Computed values

formula & symmetry & functional & result \\
\hline
orthorhombic LaAlSe2 & Pmn2_1 & HISS & volume of the conventional unit cell (Z = 2) 194.4 Å³; volume per atom 24.30 Å³ \\
monoclinic K2OsI2Cl4 & C2/m & r2SCAN+rVV10 & volume of the conventional unit cell (Z = 2) 539.1 Å³ \\
orthorhombic SrMgSi & Pnma & DFT (LDA) & volume of the conventional unit cell (Z = 4) 286.2 Å³ \\
Pd2CoCuIn8 & I4/mmm & DFT-PBEsol & volume of the conventional unit cell 492.9 Å³; number of formula units Z 2; volume per atom 20.54 Å³ \\
tetragonal ordered KAgSe0.5Te0.5 & P4mm & DFT-PBEsol & volume of the conventional unit cell 162.2 Å³; number of atoms in the cell 6 \\
cubic La4Ge3 & I-43d & r2SCAN+rVV10 & volume of the conventional unit cell (Z = 4) 815.9 Å³ \\
ZrTiO4 & P21/m & MACE-MPA-0 (machine-learned potential) & volume of the conventional unit cell 145.8 Å³; number of atoms in the cell 12 \\
tetragonal Fe2AlB2 & P4/mbm & DFT-r2SCAN & volume of the conventional unit cell (Z = 6) 265.8 Å³ \\